First-principles data

Calculations on rhombohedral Zr6CN3 (R3, #146) with r²SCAN yield a unit-cell volume (hexagonal axes) of 441.3 Å³, a number of formula units Z of 3 and a volume per atom of 14.71 Å³. Calculations on LaIr3Si2 (P6/mmm) with r²SCAN yield a unit-cell volume (Z = 1) of 100.8 Å³. With r²SCAN, we obtain for WO3 (Fd-3m) a unit-cell volume (Z = 16) of 1076 Å³. With GGA-PBEsol, we obtain for tetragonal Ga2Nb3 (P4/mbm, #127) a unit-cell volume (10 atoms) of 164.4 Å³. With BLYP, we obtain for RuCuP (F-43m) a unit-cell volume (12 atoms) of 175.8 Å³. Calculations on monoclinic InCd2CuSe4 (Cm, #8) with BEEF-vdW yield a unit-cell volume (Z = 2) of 454.4 Å³. Calculations on rhombohedral GaScO3 (R3c, #161) with MACE-MPA-0 (machine-learned potential) yield a unit-cell volume (hexagonal axes, 30 atoms) of 328.7 Å³ and a volume per atom of 10.96 Å³. With GGA-PBEsol, we obtain for Ca3BN4 (Cmmm) a unit-cell volume (16 atoms) of 222.7 Å³. Calculations on rhombohedral Ga5In2As5Sb2 (R3m, #160) with GGA-PBEsol yield a unit-cell volume (hexagonal axes) of 1090 Å³, a number of atoms in the cell of 42 and a volume per atom of 25.96 Å³. Calculations on monoclinic PdCd7Ag16Ge8Te8Se24 (Cm, #8) with r2SCAN+rVV10 yield a unit-cell volume of 3448 Å³ and a number of atoms in the cell of 128. Calculations on Mn2VO4 (Imma) with r2SCAN+U yield a unit-cell volume of 318.6 Å³ and a number of atoms in the cell of 28. With r²SCAN, we obtain for TiSnO4 (I41/amd) a unit-cell volume of 294.2 Å³, a number of atoms in the cell of 24 and a volume per atom of 12.26 Å³.